First-principles data

Compound; Space group; Method; Remark; Result
ZrPb; Fm-3m; r2SCAN+rVV10; -; "conventional cell volume (8 atoms) 206.1 Å³; volume per atom 25.76 Å³"
AgAsSr; P6_3/mmc, hexagonal; HSEsol; -; conventional cell volume (Z = 2) 144.7 Å³
AlMo2; I4/mmm, tetragonal; EAM (force field); doubtful: it relaxed to a cell whose proportions differ from the given one's by over 8%; conventional cell volume (Z = 2) 97.03 Å³
GeSb4Se7; P-3m1; SCAN+rVV10; -; "conventional cell volume 315.6 Å³; number of atoms in the cell 12"
Cd3HgZnS5; R3m; PET-MAD-S 1.6 (machine-learned potential); -; conventional cell volume (hexagonal axes, 30 atoms) 730.0 Å³
NbO6Rb2Ta; R3m, rhombohedral; LDA; -; "conventional cell volume (hexagonal axes) 382.4 Å³; number of formula units Z 3; volume per atom 12.75 Å³"
rock-salt rubidium hydride; -; PBEsol; -; conventional cell volume (Z = 4) 208.2 Å³
Ta2O5; Cmmm; SevenNet-0+D3(BJ) (machine-learned potential); -; "conventional cell volume 196.1 Å³; number of atoms in the cell 14; volume per atom 14.01 Å³"
Ge2I6Sn; C2/m, monoclinic; r2SCAN+rVV10; -; "conventional cell volume 675.9 Å³; number of atoms in the cell 18; volume per atom 37.55 Å³"
CsNbTe3; P6_3/mmc, hexagonal; r2SCAN+rVV10; -; "conventional cell volume 355.3 Å³; number of atoms in the cell 10"
MnPtRh6; P4/mmm, tetragonal; r2SCAN; -; "conventional cell volume (Z = 1) 111.4 Å³; volume per atom 13.93 Å³"
cobalt monoboride; P6_3/mmc, hexagonal; r2SCAN; -; "conventional cell volume 32.01 Å³; number of formula units Z 2; volume per atom 8.002 Å³"